First-principles data

crystal  symmetry  system  method  remark  result
LaY2Ag6  P6/mmm  -  r²SCAN  -  field gradient Vzz (Ag) 11.0 ×10²¹ V/m²; field gradient's asymmetry (Ag) 0.41
PbGeTe4  I422  -0.5% biaxial strain parallel to (001)  MACE-MPA-0 (machine-learned potential)  -  energy relative to the unstrained cell 0.334 meV/atom; mean in-plane stress, positive in tension -0.345 GPa
Rb3OsCl8  P63mc  -  r2SCAN+rVV10  -  electrons per atom (filled shells, Rb 4p) 6.0; band centre from the valence band top (filled shells, Rb 4p) -9.28 eV; electrons per atom (filled shells, Os 5d) 5.8; band centre from the valence band top (filled shells, Os 5d) -4.31 eV; electrons per atom (filled shells, Cl 3p) 5.5; band centre from the valence band top (filled shells, Cl 3p) -2.34 eV
Mg2Cd2S3Te  Cmmm  neutral Cd-on-Mg antisite, 32-atom cell, from the pure elements  HSE06  doubtful: it includes the strain energy of another functional's geometry  defect formation energy 1.56 eV
TlYGeS4  P21/m  -  r2SCAN+rVV10  -  electrons per atom (filled shells, Tl 6s) 1.9; band centre from the valence band top (filled shells, Tl 6s) -3.83 eV; electrons per atom (filled shells, Tl 6p) 0.8; electrons per atom (filled shells, Y 4d) 1.7; electrons per atom (filled shells, Ge 4s) 1.1; band centre from the valence band top (filled shells, Ge 4s) -10.03 eV
Mg3RuZn8  P3m1  -  HSE06  -  density of states within about 0.4 eV of the Fermi level 0.200 states/eV per atom
SiO2 (silicon(IV) oxide)  P6222  uniaxial [0001] strain of +2.4%  Vashishta (force field)  -  energy relative to the unstrained cell 1.363 meV/atom; uniaxial stress, positive in tension 1.285 GPa
Tl2NdTbS4  P2/m  -  r2SCAN+rVV10 shifted to the HSE06 gap  4f levels left out  theoretical onset above band gap 0.94 eV; onset of direct absorption at 10 per μm 3.77 eV; direct absorption at 589 nm 0.00 per μm; efficiency of an ideal solar cell 0.5 μm thick by direct absorption 3.4 %